First-principles data

Q: What does DFT (LDA) give for AuSrAs (No. 187) (+2.4% biaxial strain in the (0001) plane)?
A: The V/N is 24 A^3/atom.

Q: What does DFT-HSE06 give for V_Sc in scandium(III) selenide (Sc2Se3) (No. 70) (site 16g at 0.12 0.12 0.38)?
A: The (3-/1-) level relative to the valence band maximum is 0.66 eV and the (3-/1-) level's depth below the conduction band minimum is 0.80 eV.